Calculated properties

DFT (r2SCAN) run on Sr5Hf3F22 in P21212 finished: volume of the unit cell = 804.6 Å³, number of atoms in the cell = 60, volume per atom = 13.41 Å³
DFT (PBEsol) run on InSe2V in #187 finished: unit cell volume (Z = 1) = 83.10 Å³
PET-OMat-S (machine-learned potential) run on B-divanadium pentoxide finished: unit cell volume (28 atoms) = 298.4 Å³
r²SCAN+rVV10 run on SeTa in #166 finished: cell volume V (hexagonal axes) = 252.1 Å³, number of formula units Z = 6
DFT (r2SCAN) run on MoPt in #123 finished: cell volume V (Z = 1) = 30.29 Å³
r²SCAN+rVV10 run on As4B4InP in #82 finished: unit cell volume = 308.0 Å³, number of atoms in the cell = 20, volume per atom = 15.40 Å³
DFT (r2SCAN) run on B2CdO6Zr in #148 finished: volume of the conventional unit cell (hexagonal axes, 30 atoms) = 329.4 Å³
hybrid DFT (HSE06) run on ordered Ga0.25Al0.75P0.25Sb0.75 in #8 finished: cell volume V (16 atoms) = 429.0 Å³, volume per atom = 26.81 Å³
r²SCAN+rVV10 run on CeSe2Br2 in C2/m finished: unit cell volume (20 atoms) = 621.6 Å³
DFT (PBEsol) run on HfN3VZr in #44 finished: volume of the conventional unit cell = 131.2 Å³, number of atoms in the cell = 12, volume per atom = 10.94 Å³
EAM (force field) run on CoCuPt8 in #65 finished: unit cell volume (20 atoms) = 283.4 Å³, volume per atom = 14.17 Å³
rev-vdW-DF2 run on MoS10Sn4 in #164 finished: unit cell volume (Z = 1) = 328.2 Å³